Calculated properties

When tetragonal CrMoO4 [I41md] is calculated with r²SCAN+U and HSE06, the ion-clamped dielectric constant is 6.43, the lattice contribution to the permittivity ε_latt is 14.7, the index of refraction is 2.54, the birefringence δ is 0.059, the sub-bandgap reflectance is 0.189 and the electronic contribution to the polarizability is 9.78 Å³ per formula unit.
We ran DFT-r2SCAN on Mg2CdZn2Te5 [I-4m2] and found that its ion-clamped dielectric constant is 6.47.
When triclinic Cr3MgO12Y4 [P-1] is calculated with PBEsol+U, the ion-clamped dielectric constant is 6.28, the lattice contribution to the permittivity ε_latt is 14.8, the index of refraction is 2.51, the birefringence δ is 0.283, the sub-bandgap reflectance is 0.185 and the electronic contribution to the polarizability is 33.0 Å³ per formula unit.
When monoclinic Ba2CrO5 [C2/m] is calculated with DFT-r2SCAN, the ion-clamped dielectric constant is 3.82, the lattice contribution to the permittivity ε_latt is 8.10, the index of refraction is 1.96, the birefringence δ is 0.078, the sub-bandgap reflectance is 0.105 and the electronic contribution to the polarizability is 16.8 Å³ per formula unit.
When CsDyMo2O8 [P2/c] is calculated with DFT-r2SCAN, the ion-clamped dielectric constant is 3.45, the lattice contribution to the permittivity ε_latt is 6.94, the index of refraction is 1.86, the birefringence δ is 0.063, the sub-bandgap reflectance is 0.090 and the electronic contribution to the polarizability is 20.8 Å³ per formula unit.
We ran r²SCAN and r²SCAN+rVV10 on orthorhombic K2S3 (potassium trisulfide) [Cmc21] and found that its ion-clamped dielectric constant is 3.87, its lattice contribution to the permittivity ε_latt is 2.72, its index of refraction is 1.97, its birefringence δ is 0.400, its sub-bandgap reflectance is 0.106 and its electronic contribution to the polarizability is 15.4 Å³ per formula unit.
We ran DFT-r2SCAN on triclinic HfO8Zr3 [P-1] and found that its ion-clamped dielectric constant is 4.78, its lattice contribution to the permittivity ε_latt is 14.7, its index of refraction is 2.19, its birefringence δ is 0.092, its sub-bandgap reflectance is 0.139 and its electronic contribution to the polarizability is 18.7 Å³ per formula unit.
We ran DFT-HSE06 on ZnWO4 [C2/c] and found that its ion-clamped dielectric constant is 4.01, its index of refraction is 2.00, its birefringence δ is 0.280, its sub-bandgap reflectance is 0.111 and its electronic contribution to the polarizability is 8.44 Å³ per formula unit. In the lab, ZnWO4 (P2/c) shows a refractive index of 2.2.
We ran DFT-r2SCAN on rhombohedral Ga2MgS2Se2 [R-3m] and found that its ion-clamped dielectric constant is 5.73.
When calcite-type AlBO3 [R-3c] is calculated with PBE0, the ion-clamped dielectric constant is 3.00, the lowest zone-center optical phonon frequency is 319 cm^-1 and the maximum zone-center phonon frequency with LO-TO splitting is 1472 cm^-1.
We ran r²SCAN and HSE06 on trigonal F6PdSn [P-31c] and found that its ion-clamped dielectric constant is 2.46, its lattice contribution to the permittivity ε_latt is 2.94, its index of refraction is 1.57, its birefringence δ is 0.043, its sub-bandgap reflectance is 0.049 and its electronic contribution to the polarizability is 8.59 Å³ per formula unit.
We ran DFT-HSE06 on triclinic AgIn3Se5 [P1] and found that its ion-clamped dielectric constant is 6.94, its index of refraction is 2.63, its birefringence δ is 0.047, its sub-bandgap reflectance is 0.202 and its electronic contribution to the polarizability is 39.9 Å³ per formula unit.
When monoclinic CrSe4TiV [Cm] is calculated with r²SCAN and PBEsol+U, the ion-clamped dielectric constant is 13.6, the lattice contribution to the permittivity ε_latt is 3.43, the index of refraction is 3.69, the birefringence δ is 0.230, the sub-bandgap reflectance is 0.329 and the electronic contribution to the polarizability is 26.9 Å³ per formula unit.
When orthorhombic Sr(N3)2 (strontium azide) [Fddd] is calculated with DFT-r2SCAN, the ion-clamped dielectric constant is 2.83.
When infinite-layer FeO2Sr [P4/mmm] is calculated with r²SCAN+U and HSE06, the ion-clamped dielectric constant is 4.76, the lattice contribution to the permittivity ε_latt is 9.77, the index of refraction is 2.18, the birefringence δ is 0.250, the sub-bandgap reflectance is 0.138 and the electronic contribution to the polarizability is 7.37 Å³ per formula unit.
We ran DFT-r2SCAN on melilite-type Ge2MgO7Sr2 and found that its ion-clamped dielectric constant is 2.91, its lattice contribution to the permittivity ε_latt is 5.87, its index of refraction is 1.70, its birefringence δ is 0.027, its sub-bandgap reflectance is 0.068 and its electronic contribution to the polarizability is 16.5 Å³ per formula unit.